{"formula": "Ac2Mg6Si3", "sg": "P-62m", "xc": "DFT (r2SCAN)", "principal EFG component Vzz at the Ac site [×10²¹ V/m²]": -11.6, "electric field gradient asymmetry η at the actinium nucleus": 0.00, "principal EFG component Vzz at the Si site [×10²¹ V/m²]": -0.92, "electric field gradient asymmetry η at the silicon nucleus": 0.90}